With r2SCAN+rVV10, we obtain for HfS2 (0001) on a WSe2 (0001) substrate, lattice match 2 a work of separation of 0.277 J/m², a shortest distance across of 3.42 Å and an interface dipole of 0.142 eV.
With r2SCAN+rVV10, we obtain for InAs (110) on a BiInO3 (010) substrate a work of separation of 1.20 J/m², a shortest distance across of 2.14 Å and an interface dipole of 0.188 eV.
Calculations on CuSe2 (101) on a SnF4 (001) substrate with r2SCAN+rVV10 (remark: this method failed a lab check: work of separation) yield a work of separation of 0.231 J/m².
Calculations on Cu2SiS3 (010) on an ErNiSb (110) substrate with r2SCAN+rVV10 yield a work of separation of 1.23 J/m², a shortest distance across of 2.17 Å and an interface dipole of 1.33 eV.
Calculations on KCl (100) on a P (010) substrate with r2SCAN+rVV10 yield a work of separation of 0.290 J/m², a shortest distance across of 3.36 Å and an interface dipole of -0.425 eV.
With r2SCAN+rVV10, we obtain for NdS (100) on a BaB2Se6 (001) substrate (remark: this method failed a lab check: work of separation) a work of separation of 1.28 J/m².
With r2SCAN+rVV10, we obtain for Pnma Sb2S3(101) on R-3m RbErS2(10-11) a work of separation of 0.56 J/m², a shortest distance across of 2.42 Å and an interface dipole of 1.85 eV.
With r2SCAN+rVV10, we obtain for Cmme Pb2OClF(111) on P-3m1 La2O3(0001) a work of separation of 0.777 J/m², a shortest distance across of 2.31 Å and an interface dipole of 0.961 eV.
With r2SCAN+rVV10, we obtain for a stack of two MnTe2 monolayers (remark: this method failed a lab check: work of separation) a work of separation of 0.374 J/m².
With r2SCAN+rVV10, we obtain for YFeO3 (110) on a rhombohedral Al2O3 (01-12) substrate a work of separation of 2.14 J/m², a shortest distance across of 1.78 Å and an interface dipole of -0.690 eV.
With r2SCAN+rVV10, we obtain for ZrGeO4 (001) on a BaCl2 (100) substrate a work of separation of 0.438 J/m², a shortest distance across of 2.71 Å and an interface dipole of 0.0250 eV.
Calculations on I-42d ZnSiAs2(110) on P41212 MgAs4(100) with r2SCAN+rVV10 yield a work of separation of 0.78 J/m², a shortest distance across of 2.34 Å and an interface dipole of 0.21 eV.
With r2SCAN+rVV10, we obtain for YB4 (100) on a Bi2O2S (021) substrate (remark: this method failed a lab check: work of separation) a work of separation of 2.32 J/m².
Calculations on TaSe3 (001) on a hexagonal MoS2 (0001) substrate with r2SCAN+rVV10 (remark: this method failed a lab check: work of separation) yield a work of separation of 0.269 J/m².
With r2SCAN+rVV10, we obtain for Al (111) on a SrCuAs (11-20) substrate, lattice match 4 (remark: this method failed a lab check: work of separation) a work of separation of 1.29 J/m².
With r2SCAN+rVV10, we obtain for BaZnO2 (0001) on an As2Te3 (100) substrate a work of separation of 0.497 J/m², a shortest distance across of 1.82 Å and an interface dipole of -1.37 eV.
With r2SCAN+rVV10, we obtain for NiMnSb (100) on a WC (10-10) substrate a work of separation of 3.94 J/m², a shortest distance across of 1.98 Å and a contact potential of -1.67 eV.
In experiments on Cu on Al2O3 (a-Al2O3), the work of adhesion is 0.49 J/m² (liquid metal). With r2SCAN+rVV10, we obtain for Cu (111) on top of Al2O3 (100) (β-gallia structure) (remark: this method failed a lab check: a work of adhesion's change between two substrates) a work of separation of 0.550 J/m², a work of adhesion (at most twice the metal's surface energy) of 0.550 J/m² and a contact angle of 135 degrees.
With r2SCAN+rVV10, we obtain for Co (0001) on top of ZrN (001) (rock salt structure) a work of separation of 2.95 J/m², a work of adhesion (at most twice the metal's surface energy) of 2.95 J/m², a contact angle of 81 degrees and a spacing of 2.24 Å.
With r2SCAN+rVV10, we obtain for PdGa (100) on a Cu (100) substrate a work of separation of 2.96 J/m², a shortest distance across of 2.41 Å and a contact potential of 0.104 eV.
With r2SCAN+rVV10, we obtain for Ag (110) on a ZnAl2S4 (110) substrate (remark: this method failed a lab check: work of separation) a work of separation of 0.756 J/m².
With r2SCAN+rVV10, we obtain for MgSe (100) on a Ga2AsP (001) [zincblende (100)] substrate a work of separation of 1.00 J/m², a shortest distance across of 2.64 Å and an interface dipole of -0.757 eV.
Calculations on YCrO3 (100) on a cubic CdSe (110) substrate with r2SCAN+rVV10 yield a work of separation of 0.60 J/m², a shortest distance across of 2.20 Å and an interface dipole of -0.55 eV.
Calculations on SrS (100) on a Cu2CdSiTe4 (001) substrate with r2SCAN+rVV10 yield a work of separation of 0.61 J/m², a shortest distance across of 2.25 Å and an interface dipole of -1.15 eV.